Formula, Symmetry, Theory, Remark, Total spin moment [μB/formula unit]
MnTiNbAu, Cmm2, HSE06, another spin order may be lower, 2.93
Sc₂Hf₅Zr₃C₅N₅, "P2/c, no. 13", r2SCAN, -, 0.00
Cs₂LiAlAsP, "Pbam, no. 55", r²SCAN+rVV10, -, 0.00
BaY2SnSe6, P-1, r2SCAN, -, 0.00
Tl₃BiF₆, "P-6, no. 174", r2SCAN, -, 0.00
Hf₂BN, "Cmcm, no. 63", r2SCAN, -, 0.00
TmAlS₃, "Ama2, no. 40", HSE06+D3, 4f moments left out, 0.00
NiAlTeO₆, "Pc, no. 7", r²SCAN+U, -, 0.00
La₃AsS₆, "Cmc2₁, no. 36", r2SCAN, -, 0.00
cubic perovskite strontium ferrate(IV), -, r²SCAN-L, -, 3.53
PdFeOTe, P4/nmm, HSE06, other calculations of this phase find no net moment, 4.22
Mn₃Fe₂Co₂, "Fmmm, no. 69", PBEsol, another spin order may be lower, 10.46
Eu₂MgWO₆, "I4/m, no. 87", r2SCAN, -, 14.0
Ta₃Co₂, "P4/mbm, no. 127", r2SCAN, -, 0.00
AuSi₂P₃, "Cc, no. 9", HSEsol, -, 0.00
GaSbS₄, "P2/m, no. 10", r²SCAN+rVV10, -, 0.00